- In$_{7}$Se$_{2}$S$_{7}$ [No. 164]: r2SCAN+rVV10 total spin moment per formula unit 0.00 μB
- Mn$_{2}$FeO$_{6}$ [No. 1]: r2SCAN+U (remark: the magnetic order is undecided) total spin moment per formula unit 0.00 μB
- Cs3NiO2 [P42/mnm]: DFT (r2SCAN) total spin moment per formula unit 1.00 μB
- Co8Ge [I4/mmm]: DFT (r2SCAN) total spin moment per formula unit 14.23 μB
- K$_{2}$(AsF$_{6}$)F [No. 63]: DFT (r2SCAN) total spin moment per formula unit 0.00 μB
- CoNiAl [No. 107]: DFT (PBEsol) (remark: another spin order may be lower) total spin moment per formula unit 0.73 μB
- Ba$_{2}$BiAcO$_{6}$ [No. 216]: DFT (r2SCAN) total spin moment per formula unit 0.00 μB
- TiRh$_{3}$Al$_{2}$ [No. 67]: DFT (r2SCAN) total spin moment per formula unit 0.00 μB
- NaAlBr4 [I41/a]: r2SCAN+rVV10 total spin moment per formula unit 0.00 μB
- Fe$_{13}$O$_{20}$ [No. 88]: r2SCAN+U total spin moment per formula unit 14.00 μB
- YNi$_{3}$ [No. 221]: DFT (PBEsol) total spin moment per formula unit 0.45 μB
- Hf$_{10}$Ge$_{4}$Si$_{8}$SbTe [No. 59]: DFT (r2SCAN) total spin moment per formula unit 0.00 μB
- LaPdSb [No. 186]: DFT (r2SCAN) total spin moment per formula unit 0.00 μB
- CrNi$_{2}$B$_{3}$ [No. 63]: DFT (PBE) total spin moment per formula unit 0.00 μB
- CeTiGe$_{2}$ [No. 63]: DFT (r2SCAN) (remark: the magnetic order is undecided) total spin moment per formula unit 0.61 μB
- Fe5Co4Ge [R-3m]: DFT (r2SCAN) total spin moment per formula unit 20.05 μB
- Sr$_{2}$ZrRuO$_{6}$ [No. 87]: TPSS (remark: another spin order may be lower) total spin moment per formula unit 2.00 μB
- LaCr$_{2}$Si$_{2}$ [No. 139]: TASK (remark: not the ground state; doubtful) total spin moment per formula unit 6.38 μB
- Y$_{3}$Te$_{2}$Se$_{2}$ [No. 166]: optB86b-vdW total spin moment per formula unit 0.00 μB
- Fe$_{2}$Ga$_{5}$Ge [No. 2]: DFT (r2SCAN) total spin moment per formula unit 0.00 μB
- CaIr$_{3}$ [No. 7]: DFT (r2SCAN) total spin moment per formula unit 0.00 μB
- KNa$_{2}$BN$_{2}$ [No. 139]: r2SCAN+rVV10 total spin moment per formula unit 0.00 μB
- Sc6Os7Al8Si8 [Fm-3m]: DFT (r2SCAN) total spin moment per formula unit 0.00 μB
- Cs$_{2}$AgBiCl$_{6}$ (cesium silver bismuth chloride) [No. 123]: HSEsol total spin moment per formula unit 0.00 μB
- palmierite-type strontium orthovanadate: DFT (r2SCAN) total spin moment per formula unit 0.00 μB
- Cr$_{2}$PaTiO$_{8}$ [No. 119]: r2SCAN+U total spin moment per formula unit 5.00 μB
- Na$_{2}$ZrGe$_{2}$O$_{7}$ [No. 2]: DFT (r2SCAN) total spin moment per formula unit 0.00 μB
- CdGa$_{2}$Te$_{2}$Cl$_{4}$ [No. 10]: r2SCAN+rVV10 total spin moment per formula unit 0.00 μB
- CeNi2 [Fd-3m]: DFT (r2SCAN) total spin moment per formula unit 0.00 μB
- CrZn2Te3 [Imm2]: revPBE (remark: another spin order may be lower) total spin moment per formula unit 4.00 μB
- AlVO$_{2}$Se$_{2}$ [No. 65]: PW91 (remark: another spin order may be lower) total spin moment per formula unit 1.36 μB
- Mo$_{2}$MnB$_{2}$ [No. 71]: DFT (r2SCAN) total spin moment per formula unit 2.20 μB